DFT results

We ran r2SCAN on β-PbO2 (space group #136) ((100)-plane biaxial strain: -1.2%) and found that its lowest optical phonon at the zone centre (negative if imaginary) is 63.84 cm⁻¹. When rhombohedral Ba2Ni2In (space group #166) (under an applied pressure of 1 GPa) is calculated with PBEsol, the lowest optical phonon at the zone centre (negative if imaginary) is 34.12 cm⁻¹. We ran PBEsol on WAs2 (space group C2/m) (+2% uniaxial strain along [010]) and found that its lowest optical phonon at the zone centre (negative if imaginary) is 119.2 cm⁻¹. When orthorhombic Cu6SnMoSe4S4 (space group #44) is calculated with PBEsol, the lowest optical phonon at the zone centre (negative if imaginary) is 46.18 cm⁻¹. We ran HSE06 on tetragonal Ba4Ge3O10 (space group #139) (-1.5% uniaxial strain parallel to [110]) and found that its lowest optical phonon at the zone centre (negative if imaginary) is 65.84 cm⁻¹. When ScInAl2N4 (space group R-3m) (at 5 GPa) is calculated with PBEsol, the lowest optical phonon at the zone centre (negative if imaginary) is 121.1 cm⁻¹ and the lattice thermal conductivity across the c axis at 300 K is 17.10 W/(m K). We ran r2SCAN on cubic MnZrF6 (space group Fm-3m) (+1% biaxial strain in the (001) plane) (remark: doubtful: two programs disagree under PBEsol) and found that its lowest optical phonon at the zone centre (negative if imaginary) is 29.23 cm⁻¹. When trigonal Mg2Ga2S3Te2 (space group #164) is calculated with r²SCAN+D3(BJ), the lowest optical phonon at the zone centre (negative if imaginary) is 37.13 cm⁻¹. We ran PBEsol on monoclinic Sr2HgO2Cl2 (space group #12) ((001)-plane biaxial strain: +0.5%) and found that its lowest optical phonon at the zone centre (negative if imaginary) is 46.06 cm⁻¹, its mean electronic relative permittivity is 3.599 and its long-wavelength refractive index (mean over directions) is 1.897. When AuCu2GaS4 (space group I-42m) is calculated with PET-OMat-S (machine-learned potential), the lowest optical phonon at the zone centre (negative if imaginary) is 47.35 cm⁻¹. When orthorhombic CaGe (space group #63) ((001)-plane biaxial strain: +3%) is calculated with HSE06, the lowest optical phonon at the zone centre (negative if imaginary) is 69.13 cm⁻¹. We ran r2SCAN on TiMoSi2C4 (space group P3m1) (at 8 GPa) and found that its lowest optical phonon at the zone centre (negative if imaginary) is 104.6 cm⁻¹. When hexagonal CeSH (space group #194) (keeping the CeSeH lattice) is calculated with PBEsol, the lowest optical phonon at the zone centre (negative if imaginary) is 82.32 cm⁻¹. When AcSCl (space group F-43m) (+1% biaxial strain in the (111) plane, other dimensions held) is calculated with HSE06, the lowest optical phonon at the zone centre (negative if imaginary) is 142.6 cm⁻¹. We ran PBEsol on monoclinic MoVSi2 (space group #10) and found that its lowest optical phonon at the zone centre (negative if imaginary) is -122.1 cm⁻¹. When rhombohedral Mg2Zn3SSe4 (space group #160) ((10-10)-plane biaxial strain: -1.6%) is calculated with HSE06, the lowest optical phonon at the zone centre (negative if imaginary) is 35.96 cm⁻¹.